First-principles data

As measured, W (Pm-3n) has a superconducting temperature of 3.1 K (β). As measured, W (Im-3m) has an electron–phonon coupling constant of 0.28 (empirical, from tunnelling, Tc and specific heat). As measured, W (bcc, Im-3m) has a Sommerfeld coefficient of 0.9 mJ/(mol K²). According to PBEsol + spin-orbit coupling, wolfram [Pm$\bar{3}$n] has an electron phonon coupling lambda of 0.27, a three lowest branches share of lambda of 12 %, a superconducting temperature of 0.00 K, a superconducting temperature anisotropic of 0.00 K, a Sommerfeld coefficient with phonon enhancement of 1.0 mJ/(K² mol of formula units) and a states of both spins at Fermi level of 0.34 per eV per atom.
At the DFT (r2SCAN) level, yttrium titanium oxide (Y$_{2}$Ti$_{4}$O$_{11}$) [C2/c] shows an isochoric heat capacity (50 K) of 37 J/(mol K), an isochoric heat capacity (100 K) of 117 J/(mol K), an isochoric heat capacity (200 K) of 245 J/(mol K), an isochoric heat capacity (298 K) of 316 J/(mol K), an isochoric heat capacity (600 K) of 389 J/(mol K) and an isochoric heat capacity (1000 K) of 411 J/(mol K).